Simulation summary

With r²SCAN, we obtain for Na2IrF6 (P-31m) a net magnetic moment of 0.00 μB/formula unit. Calculations on Sr2Pd (Pnma) with r²SCAN yield a net magnetic moment of 0.00 μB/formula unit. Calculations on EuVO4 (I4_1/amd) with PBEsol yield a net magnetic moment of 6.0 μB/formula unit. With r²SCAN, we obtain for Sm3Sc3IrPd2 (P-62m) (remark: 4f moments left out) a net magnetic moment of 0.00 μB/formula unit.